Simulation summary

With r²SCAN+rVV10, we obtain for the cobalt silver antimonide Co3Ag3Sb4 (P1) a volume of the conventional unit cell of 1434 Å³ and a number of formula units Z of 8.
Calculations on BaAl2As2O7 (R32) with r²SCAN yield a volume of the conventional unit cell (hexagonal axes) of 590.0 Å³, a number of formula units Z of 3 and a volume per atom of 16.39 Å³.